Computed values

Task: estimate the PET-OMAD-S (machine-learned potential) result for In4GaAlP6 (indium gallium aluminum phosphide) [No. 156].
Answer: conventional cell volume (12 atoms) 284.0 Å³ and volume per atom 23.67 Å³

Q: What does r²SCAN+U give for LiTiP2O7 [No. 4]?
A: The conventional cell volume is 268.4 Å³ and the number of formula units Z is 2.

Q: What does DFT (PBEsol) give for intermetallic Ni3In2Bi [No. 191]?
A: The conventional cell volume is 103.7 Å³ and the number of formula units Z is 1.

Task: estimate the r²SCAN+rVV10 result for anti-bixbyite Mg3N2.
Answer: conventional cell volume 972.0 Å³, number of formula units Z 16 and volume per atom 12.15 Å³

Task: estimate the DFT (PBEsol) result for Hf2N2Se [No. 71].
Answer: conventional cell volume 172.5 Å³, number of formula units Z 2 and volume per atom 17.25 Å³

Q: What does DFT (PBE) give for intermetallic CePt2Al2 [No. 129]?
A: The conventional cell volume (Z = 2) is 191.1 Å³.

Q: What does r2SCAN meta-GGA give for intermetallic Y2ThNi2 [No. 12]?
A: The conventional cell volume (Z = 4) is 457.8 Å³.

Task: estimate the DFT (PBEsol) result for intermetallic YZnIn [No. 44].
Answer: conventional cell volume 262.9 Å³ and number of atoms in the cell 12

Q: What does DFT (PBE) give for intermetallic Li3Sc [No. 221]?
A: The conventional cell volume (Z = 1) is 86.84 Å³.

Q: What does r2SCAN meta-GGA give for intermetallic La3HfPd12 [No. 123]?
A: The conventional cell volume is 285.3 Å³, the number of formula units Z is 1 and the volume per atom is 17.83 Å³.

Q: What does DFT-LDA give for LuTaO4 (lutetium tantalum oxide) [No. 7]?
A: The conventional cell volume is 139.4 Å³ and the number of atoms in the cell is 12.

Q: What does PBEsol0+SOC give for Be2Si2PSb3 [No. 5]?
A: The conventional cell volume (16 atoms) is 346.8 Å³.